Calculated properties

1. CeMn2B6 (space group No. 71): r2SCAN cell volume V (18 atoms) 166.1 Å³
2. BaCu3Ru4O12 (space group Im-3): vdW-DF-C09 (remark: doubtful) cell volume V 416.3 Å³, number of formula units Z 2
3. Al<sub>3</sub>AsSb<sub>2</sub> (space group P3m1, No. 156): PET-OMat-S (machine-learned potential) cell volume V (6 atoms) 167.6 Å³
4. lead palladium fluoride (PbPdF<sub>6</sub>) (space group R-3m, No. 166): HSE06 cell volume V (hexagonal axes) 329.8 Å³, number of formula units Z 3
5. ordered Hg<sub>0.8</sub>Zn<sub>0.2</sub>S (space group I-4m2, No. 119): PET-MAD-S 1.6 (machine-learned potential) cell volume V 493.4 Å³, number of atoms in the cell 20, volume per atom 24.67 Å³
6. copper molybdenum selenide (Cu<sub>2</sub>MoSe<sub>4</sub>) (space group I-42m, No. 121): rVV10 cell volume V (14 atoms) 335.1 Å³, volume per atom 23.94 Å³
7. rubidium scandium plutonium telluride (Rb<sub>4</sub>Sc<sub>3</sub>PuTe<sub>8</sub>) (space group R-3m, No. 166): r²SCAN+rVV10 cell volume V (hexagonal axes, Z = 3) 1675 Å³, volume per atom 34.89 Å³
8. potassium barium molybdenum selenide (KBaMo<sub>6</sub>Se<sub>6</sub>) (space group P-6, No. 174): r²SCAN+SOC cell volume V (Z = 1) 320.7 Å³, volume per atom 22.90 Å³
9. manganese(II) telluride (MnTe) (space group P6<sub>3</sub>/mmc, No. 194): MACE-MPA-0 (machine-learned potential) cell volume V (Z = 2) 95.69 Å³, volume per atom 23.92 Å³
10. copper (Cu) (space group Fm-3m, No. 225): PET-OMat-S (machine-learned potential) cell volume V (4 atoms) 47.13 Å³
11. Na<sub>2</sub>Ag<sub>2</sub>Cl<sub>3</sub>Br (space group Pmm2, No. 25): PET-OMAD-S (machine-learned potential) cell volume V (8 atoms) 175.6 Å³, volume per atom 21.95 Å³
12. YLaNa<sub>2</sub>Te<sub>2</sub>S<sub>2</sub> (space group P2/m, No. 10): PBEsol cell volume V (8 atoms) 228.4 Å³
13. CoNi2P (space group Pnma): r2SCAN cell volume V (Z = 4) 175.7 Å³
14. monoclinic hafnium dioxide (space group P2<sub>1</sub>/c, No. 14): r2SCAN cell volume V 136.5 Å³, number of formula units Z 4
15. cesium lithium cadmium telluride (CsLiCdTe<sub>2</sub>) (space group I-4m2, No. 119): HSE06 cell volume V (Z = 2) 345.6 Å³, volume per atom 34.56 Å³
16. rock-salt YSb (space group Fm-3m): PBE cell volume V (8 atoms) 238.3 Å³